{"formula": "rhombohedral Ca3Cu7Ag2", "sg": "R-3m, rhombohedral", "xc": "r²SCAN", "enthalpy of formation [eV/atom]": -0.10}
{"formula": "orthorhombic Ti2Rh5As", "sg": "Pbam, orthorhombic", "xc": "r²SCAN", "interband ε_2 at 3 eV": 35, "interband ε_2 at 5 eV": 10}
{"formula": "CsAgCdO2", "sg": "Cmme", "xc": "r²SCAN", "cesium electric field gradient (V_zz) [×10²¹ V/m²]": 7.66, "EFG asymmetry parameter η at the Cs site": 0.30, "absolute value of eQV_zz/h at the cesium nucleus [MHz]": 0.635, "frequency of the uppermost Cs NQR line [MHz]": 0.135, "silver electric field gradient (V_zz) [×10²¹ V/m²]": -22.6, "EFG asymmetry parameter η at the Ag site": 0.36}
{"formula": "tetragonal Pt2PdAu9", "sg": "P4/mmm, tetragonal", "case": "point defect Cu_Au (site 2 of 4), substituted fraction x = 1/18", "xc": "PET-OMAD-S (machine-learned potential)", "energy of substitution [eV]": -0.14}
{"formula": "tetragonal Cs2HgSnTe4", "sg": "I-42m, tetragonal", "xc": "GGA-PBEsol", "hole eff. mass (directional harmonic avg.) [m0]": 0.478, "G_H [GPa]": 7.30, "aggregate Young's modulus Y (VRH) [GPa]": 19.04, "elastic stiffness coefficient c11 [GPa]": 27.41, "elastic stiffness coefficient c12 [GPa]": 10.38}
{"formula": "B-type pentoxide-structured Ta2O5(110) covered by Pt(111)", "xc": "r2SCAN+rVV10", "remark": "this method failed a lab check: a work of adhesion's change between two substrates", "work of separation [J/m2]": 1.15, "work of adhesion W_ad (at most 2γ_metal) [J/m2]": 1.15, "equilibrium wetting angle θ_eq [°]": 117}
{"formula": "åkermanite-type Sr2CoSi2O7", "xc": "r2SCAN+U", "free energy of adsorption ΔG_ads of OH [eV]": 0.82, "oxygen evolution overpotential η [V]": 0.55, "ΔG_O* − ΔG_OH* [eV]": 1.78, "absolute deviation of the OH* → O* reaction free energy from 1.6 eV [eV]": 0.18}
{"formula": "Pm-3m MgAu(110) on Fm-3m CoSi2(111)", "xc": "r2SCAN+rVV10", "work of separation [J/m2]": 2.28, "minimum atom–atom distance between film and substrate [angstrom]": 2.42, "contact potential difference (CPD) [eV]": -1.05}